Simulation summary

Q: What does r2SCAN give for CdZnO2 (space group P3m1) (at 300 K)?
A: The κL along a is 13 W/(m·K), the b-axis lattice thermal conductivity is 13 W/(m·K) and the κ_lat (c axis) is 9.8 W/(m·K).

Task: estimate the r2SCAN result for Hf5RuZn4 (space group P4/mmm, no. 123).
Answer: DOS at the Fermi level 0.28 per eV per atom

Q: What does PET-OMat-S (machine-learned potential) give for C3Si7 (space group Cm, no. 8) (+1.6% biaxial strain parallel to (001))?
A: The energy relative to the unstrained structure is 5.356 meV atom⁻¹ and the average in-plane normal stress (+ tensile, − compressive) is 3.916 GPa.

Task: estimate the r2SCAN result for SrCaMg2Ni (space group P4/mmm).
Answer: Sr 4d PDOS at EF (states/eV/Sr atom) 0.94, Ca 3d PDOS at EF (states/eV/Ca atom) 0.38 and Ni 3d PDOS at EF (states/eV/Ni atom) 0.35